* Mo4Rh3Ir2 (C2/m): r²SCAN real dielectric function ε_1(633 nm) -7.2, optical dielectric constant (imaginary part, 633 nm) 43
* ScTa3C4 (Cmmm): r²SCAN real dielectric function ε_1(633 nm) 1.3, optical dielectric constant (imaginary part, 633 nm) 6.3
* Y2HfAs3 (P-3m1): r²SCAN real dielectric function ε_1(633 nm) 7.6, optical dielectric constant (imaginary part, 633 nm) 6.5
* MgZr3Rh4 (R-3m): r²SCAN real dielectric function ε_1(633 nm) 2.9, optical dielectric constant (imaginary part, 633 nm) 12
* Sc5Hf2Zr4 (C2/m): r²SCAN real dielectric function ε_1(633 nm) 2.4, optical dielectric constant (imaginary part, 633 nm) 21
* ScAuAl4Ge2 (R-3m): r²SCAN real dielectric function ε_1(633 nm) 13, optical dielectric constant (imaginary part, 633 nm) 22
* La4RhAl12 (Im-3m): r²SCAN real dielectric function ε_1(633 nm) -0.55, optical dielectric constant (imaginary part, 633 nm) 27
* LaWMoSi2C (Pmmm): r²SCAN real dielectric function ε_1(633 nm) 3.0, optical dielectric constant (imaginary part, 633 nm) 24
* Pd5Pt2Al (Pbam): r²SCAN real dielectric function ε_1(633 nm) -16, optical dielectric constant (imaginary part, 633 nm) 21
* Ni6B2As (Immm): r²SCAN real dielectric function ε_1(633 nm) -4.5, optical dielectric constant (imaginary part, 633 nm) 19
* CeOsSi (P4/nmm): r²SCAN real dielectric function ε_1(633 nm) 3.3, optical dielectric constant (imaginary part, 633 nm) 15
* Sr4RhZn3 (Pmm2): r²SCAN real dielectric function ε_1(633 nm) -5.5, optical dielectric constant (imaginary part, 633 nm) 11
* Y4AsSe3 (Cmmm): r²SCAN real dielectric function ε_1(633 nm) -1.9, optical dielectric constant (imaginary part, 633 nm) 1.7
* Sr2PtZn3Sn4 (P-4m2): r²SCAN real dielectric function ε_1(633 nm) 4.1, optical dielectric constant (imaginary part, 633 nm) 18
* MgCu6Zn5 (Cmmm): r²SCAN real dielectric function ε_1(633 nm) -14, optical dielectric constant (imaginary part, 633 nm) 2.0
* V5Al3 (I4/mmm): r²SCAN real dielectric function ε_1(633 nm) 2.4, optical dielectric constant (imaginary part, 633 nm) 24